Calculated properties

r2SCAN predicts that orthorhombic Cu2GeSe3 in Imm2 has a copper phonon band centre of 124 cm^-1, a germanium phonon band centre of 177 cm^-1 and a selenium phonon band centre of 155 cm^-1.
r2SCAN gives Sc3Si2 in P4/mbm a density ρ of 3.27 g/cc, an energy of cohesion of 5.05 eV per atom and a density of states at the Fermi level of 0.751 per eV per atom.
r2SCAN+rVV10 gives P63/mmc Ti3SiC2(0001) on P63/mmc Pt2B(0001), fit 3 a work of separation (WoS) of 5.50 J/m2, a minimum interfacial distance of 2.51 Å and a work function of Ti3SiC2 minus that of Pt2B of -0.587 eV.
r2SCAN gives Nb5Se4 in I4/m (remark: has imaginary modes) a largest imaginary phonon frequency of -39 cm^-1 and a frequency of the highest phonon mode of 260 cm^-1.
r2SCAN gives LaTiIr2Ga in I-4m2 a lattice parameter along the a axis of 4.091 Å, a c-axis length of 11.54 Å, a density ρ of 11.02 g/cc and a nearest-neighbor distance averaged over all atoms of 2.692 Å.
r2SCAN predicts that Nb4InGa in C2/m has a Debye temperature from elastic wave velocities of 324.9 K.
r2SCAN gives perovskite-type CeRh3B(100) (remark: on the CeRh side of (100), next to Ce and Rh) a N2 dissociation barrier starting from the gas-phase molecule at the r2SCAN level of 0.82 eV, a DFT-r2SCAN reaction barrier for N2 dissociation from the adsorbed molecular precursor of 1.99 eV, an E_TS for N2 dissociation in r2SCAN of 0.82 eV and an adsorption energy ΔE_ads of N2 dissociated into neighboring fragments, calculated with r2SCAN of -1.34 eV.
r2SCAN predicts that CaZn2Al in Cmcm has an elastic shear modulus of 40.0 GPa, an E of 98.3 GPa, a Poisson's ratio σ of 0.23, a density ρ of 4.25 g/cc, a bulk modulus of 60.2 GPa and a universal elastic anisotropy index of 0.19.
HSE06 predicts that the Cu 2p3/2 core level of CuAu-ordered CuInS2 has a binding energy relative to the valence band maximum of 929.40 eV.
r2SCAN predicts that Sc6NiPd5 in Immm has an atomic volume of 17.5 Å³ per atom.
r2SCAN predicts that CdZnSeS in P3m1 has a formation energy per atom of -0.79 eV per atom.
HSE06 predicts that ordered Mg1.5Zn0.5Ag in P4/mmm has a second-order elastic constant C33 of 85.64 GPa, a second-order elastic constant C44 of 53.05 GPa and a Poisson's ratio from the Hill-averaged bulk and shear moduli of 0.306.
r2SCAN+rVV10 predicts that C16H22N8O in C2 has a hole effective mass along [010] of 6.0 m0, an effective mass of holes at 5° to the a-axis of 7.2 m0 and a hole effective mass at 5° from the normal to the ab plane of 36 m0.
r2SCAN+rVV10 predicts that BeCdSn2As4 in I-42m (at T = 300 K) has an a-axis lattice thermal conductivity of a single 100 nm grain of 6.3 W/(m·K), a b-axis lattice thermal conductivity of a single 100 nm grain of 6.3 W/(m·K) and a single-grain lattice thermal conductivity κ_l (c axis, 100 nm grain) of 3.8 W/(m·K).
r2SCAN predicts that TaOsIr in Imm2 has a density ρ of 20.34 g/cc, an energy of cohesion of 7.94 eV per atom and a density of states at the Fermi level of 1.119 per eV per atom.
r2SCAN gives Ruddlesden-Popper SrLa2Al2O7 in I4/mmm (temperature: 300) a lattice thermal conductivity along the most conductive direction at room temperature (BTE, r2SCAN) of 9.28 W/(m·K), a direction-averaged phonon thermal conductivity of the isotopically pure crystal at room temperature from the Boltzmann transport equation with r2SCAN of 8.43 W/(m·K), a four-phonon (4ph) share of scattering among the phonons responsible for heat transport at room temperature from the Peierls–Boltzmann equation in r2SCAN of 11.4 %, a r2SCAN BTE mean free path Λ_50 at 50% thermal conductivity accumulation at room temperature of 20.4 nm, a phononic thermal conductivity κ_ph parallel to the crystallographic a axis at room temperature from the BTE at the r2SCAN level of 9.28 W/(m·K) and a lattice thermal conductivity along the b axis at room temperature (BTE, r2SCAN) of 9.28 W/(m·K).
r2SCAN predicts that RbPdAlF6 in Pnma has a C11 of 52.1 GPa, a C12 of 14.8 GPa, a C13 of 26.9 GPa, a C22 of 119 GPa, a C23 of 31.1 GPa and a C33 of 76.8 GPa.
r2SCAN+rVV10 gives Rh2GaAs in Pmn2_1 a bulk modulus B of 175 GPa.
r2SCAN predicts that Y3Ni2CuAl3 in P-62m has a calculated energy gap of 0.00 eV.
r2SCAN+rVV10, against HSE06's band edges predicts that substitutional beryllium on the boron site (Be_B) in CdAlBS4 in I-4 has a dopant acceptor level above the VBM of 0.99 eV and a deepest defect transition level, from the nearer of the VBM and CBM of 0.99 eV.
HSE06 gives Ca on Ga's site next to interstitial H in wurtzite GaN in P63mc a complex binding energy for Fermi energy at the valence band edge (isolated defects minus complex) of 1.10 eV, a complex binding energy for Fermi energy at mid-gap (isolated defects minus complex) of 1.58 eV, a complex binding energy for Fermi energy at the conduction band edge (isolated defects minus complex) of 0.85 eV and a complex binding energy for neutral defects (isolated defects minus complex) of 4.29 eV.
r2SCAN predicts that La2MgRh4Si3 in P-4m2 has a La 5d partial density of states at the Fermi level per eV per La atom of 1.03, a La 4f partial density of states at the Fermi level per eV per La atom of 0.11, a Rh 4d partial density of states at the Fermi level per eV per Rh atom of 0.52 and a Si 3p partial density of states at the Fermi level per eV per Si atom of 0.65.
CAM-B3LYP gives substitutional sulfur on the selenium site (S_Se) in ordered In0.25Ga0.75Te0.75Se0.25 in P3m1 (1 of 4 replaced) a calculated largest gap near E_F of 3.487 eV and a calculated energy separation between the highest filled and lowest empty states of 3.487 eV.
r2SCAN with HSE06 band edges predicts that the fluorine vacancy (V_F) in Cs2BeF4 in P2_1/c (site multiplicity 4, Wyckoff letter e, coordinates 0.03 0.66 0.42) has a ZPL for capture of a valence-band hole (initial charge state 0) of 7.06 eV, a relaxation energy for hole capture in charge state 0 of 1.56 eV, a mean phonon energy ħω for hole capture at q = 0 of 63 meV, a classical activation barrier to radiationless hole capture at a centre of charge 0 of 4.84 eV, a luminescence band maximum for radiative capture of a hole by the defect with charge 0 of 5.50 eV and an emission linewidth at room temperature for hole capture by the 0 charge state of 0.81 eV.